Simulation summary

MgCdZn2TeSe3 in Cm was studied in DFT-r2SCAN, where its lowest zone-center optical phonon frequency (negative if imaginary) equals 56.40 cm^-1, its average ε∞ equals 6.121 and its long-wavelength index of refraction (isotropic average) equals 2.474.
Within DFT-r2SCAN, CsKCd2SPo2 in Cm (+3.6% biaxial strain parallel to (001), zero out-of-plane strain) is found to have a lowest zone-center optical phonon frequency (negative if imaginary) of 37.18 cm^-1.